Computed values

At the r2SCAN level, Mn2TiSn in Fm-3m shows a compression modulus of 92 GPa. According to PBEsol, FrTl2NbSe4 (francium thallium niobium selenide) in I-42m, no. 121 has a compression modulus of 19 GPa. At the r2SCAN+rVV10 level, C9H8ClCoN3O3 in Cc shows a compression modulus of 26 GPa. At the r2SCAN+rVV10 level, TiGe2F8 in Pc shows a compression modulus of 21 GPa. At the r2SCAN level, Ta2Mn3Ge (tantalum manganese germanide) in P63/mmc, no. 194 shows a compression modulus of 180 GPa. At the r2SCAN+rVV10 level, Y8PtTe4S3 in R-3m, no. 166 shows a compression modulus of 74 GPa. According to HSE06, ZnRuGa intermetallic in Cmcm, no. 63 has a compression modulus of 134 GPa. According to r2SCAN, NdOsO4 (neodymium osmium oxide) in Pna21, no. 33 has a compression modulus of 178 GPa. At the PBEsol level, SrCa2AgN (strontium calcium silver nitride) in P4/mmm, no. 123 shows a compression modulus of 49 GPa. At the PBEsol level, Ta4NiPd5 intermetallic in Cmmm, no. 65 shows a compression modulus of 216 GPa. According to r2SCAN, LaCu2In in Fm-3m has a compression modulus of 79 GPa. According to r2SCAN+rVV10, C20H12Cd3N14S6 in P-1 has a compression modulus of 16 GPa. According to PBEsol, CsHP2MoO9 in P21/c, no. 14 has a compression modulus of 19 GPa. According to PBEsol, TiMo15 intermetallic in Pm-3m, no. 221 has a compression modulus of 272 GPa. According to r2SCAN, CdIn4Sb4S in R3m, no. 160 has a compression modulus of 45 GPa. At the r2SCAN+rVV10 level, RhBi4 intermetallic in P4/nbm, no. 125 shows a compression modulus of 68 GPa.